First-principles data

Crystal  Symmetry  Functional  Direct optical absorption onset E_onset at 1 μm⁻¹ [eV]  Computed offset of the absorption onset above the band gap [eV]  Direct optical absorption onset E_onset at 10 μm⁻¹ [eV]  Coefficient of direct absorption for 589 nm light [per μm]  Limiting efficiency of a 0.5-micrometre-thick solar cell based on the direct absorption spectrum [%]
Cs2O9V4  I-42d, #122  r²SCAN+U shifted to the HSE06 gap  3.79  0.00  4.31  0.00  0.2
CuHLiO5S  P21/m, #11  r²SCAN shifted to the HSE06 gap  4.51  0.40  5.21  0.00  0.0
O9P3W  Cc, #9  r²SCAN+U shifted to the HSE06 gap  4.84  1.27  7.24  0.00  0.0
PbU4O12  C2/m  r²SCAN+U shifted to the HSE06 gap  4.12  1.16  4.42  0.00  0.8
BCaKO3  C2/m, #12  r²SCAN shifted to the HSE06 gap  5.38  0.63  6.68  0.00  0.0
AgCN4H4  P-1, #2  r²SCAN+rVV10 shifted to the HSE06 gap  4.42  0.33  4.45  0.00  0.0
C16H15N3O6  P1, #1  r²SCAN+rVV10 shifted to the HSE06 gap  2.77  0.14  2.77  0.00  5.7
C14H10Cl2N2O  P-1, #2  r²SCAN+rVV10 shifted to the HSE06 gap  3.82  0.04  3.92  0.00  0.2
O9P3Y  P21/m, #11  r²SCAN shifted to the HSE06 gap  8.42  0.63  8.71  0.00  0.0
BiNa4O8Y3  R-3m, #166  r²SCAN shifted to the HSE06 gap  4.57  0.32  4.61  0.00  0.0
Na2NiO6Te  P-31c, #163  r²SCAN+U shifted to the HSE06 gap  3.38  0.11  3.47  0.00  1.8
C3H7KN8O4  P-1  r²SCAN+rVV10 shifted to the HSE06 gap  4.33  0.04  4.38  0.00  0.0
CsLuP2O7  P21/c  r²SCAN shifted to the HSE06 gap  7.86  0.90  8.58  0.00  0.0
C9H11O3N  P1, #1  r²SCAN+rVV10 shifted to the HSE06 gap  4.66  0.02  4.73  0.00  0.0
Br8K3MnNa3  R-3m, #166  r²SCAN+U+rVV10 shifted to the HSE06 gap  5.43  0.64  5.84  0.00  0.0
luneburgite Mg3[BPO4(OH)3]2·6H2O  -  r²SCAN+rVV10 shifted to the HSE06 gap  8.05  0.86  8.77  0.00  0.0